Compound; Symmetry; Method; Result
triclinic Tl₂GeS₃; P-1; r²SCAN; volume of the conventional unit cell (Z = 2) 333.6 Å³
orthorhombic K₂PdSe₂; Immm; PBEsol; "volume of the conventional unit cell (10 atoms) 264.1 Å³; volume per atom 26.41 Å³"
La2NS; R-3m; r²SCAN; volume of the conventional unit cell (hexagonal axes, 24 atoms) 523.9 Å³
YNb2Ga4; I4/mmm; r²SCAN; volume of the conventional unit cell (Z = 2) 251.3 Å³
LiMg2GaTe4; I-4; r²SCAN+rVV10; "volume of the conventional unit cell 501.0 Å³; number of atoms in the cell 16; volume per atom 31.31 Å³"
hexagonal NiCu₃; P-6m2; PBEsol; "volume of the conventional unit cell (Z = 1) 44.14 Å³; volume per atom 11.03 Å³"
trigonal CuZn₂O₃; P3m1; SevenNet-0 (machine-learned potential); volume of the conventional unit cell (12 atoms) 145.8 Å³
Hf4MoGe3; I4/mcm; HSE06; volume of the conventional unit cell (32 atoms) 572.7 Å³